r2SCAN+rVV10 gives Sc4NO3 in Pm-3m, No. 221 a conventional cell volume (Z = 1) of 88.53 Å³.
PBEsol gives Ti3Ru in Immm, No. 71 a conventional cell volume of 121.7 Å³ and a number of formula units Z of 2.
r2SCAN gives YCu5Ga2 in Immm a conventional cell volume of 242.1 Å³ and a number of atoms in the cell of 16.
r2SCAN predicts that AgBO2 in I-42d has a conventional cell volume (Z = 4) of 147.5 Å³.
SevenNet-l3i5+D3(BJ) (machine-learned potential) gives CdSnO2 in P4mm, No. 99 (remark: doubtful: it relaxed to a cell whose proportions differ from the given one's by over 8%) a conventional cell volume of 63.98 Å³, a number of atoms in the cell of 4 and a volume per atom of 16.00 Å³.
r2SCAN predicts that TlCuPS3 in P21/c has a conventional cell volume (Z = 4) of 544.6 Å³ and a volume per atom of 22.69 Å³.
r2SCAN gives CsAlC2O6 in R-3, No. 148 a conventional cell volume (hexagonal axes, 30 atoms) of 394.1 Å³ and a volume per atom of 13.14 Å³.
r2SCAN+rVV10 gives TlAlI4 in I-4, No. 82 a conventional cell volume (12 atoms) of 492.2 Å³.
HSE06 predicts that In4GaP4As in Imm2, No. 44 has a conventional cell volume of 501.9 Å³ and a number of formula units Z of 2.
SevenNet-l3i5 (machine-learned potential) predicts that TaZrCN in P3m1, No. 156 has a conventional cell volume of 49.06 Å³ and a number of atoms in the cell of 4.
r2SCAN+rVV10 gives C28H26N4O8 in P-1 a conventional cell volume (66 atoms) of 583.4 Å³.
PBEsol predicts that InGaNSb in R3m, No. 160 has a conventional cell volume (hexagonal axes, Z = 6) of 476.9 Å³ and a volume per atom of 19.87 Å³.
PBEsol predicts that Ti4H5 in P-42m, No. 111 has a conventional cell volume (9 atoms) of 79.28 Å³.
r2SCAN gives LiScZr2O6 in Pmc21, No. 26 a conventional cell volume of 231.8 Å³ and a number of formula units Z of 2.
PBEsol gives SiGe in C2/c, No. 15 a conventional cell volume of 308.6 Å³ and a number of formula units Z of 8.
PET-OMAD-S+D3(BJ) (machine-learned potential) predicts that Mg2AgAlS4 in I-42m, No. 121 has a conventional cell volume of 335.3 Å³, a number of atoms in the cell of 16 and a volume per atom of 20.95 Å³.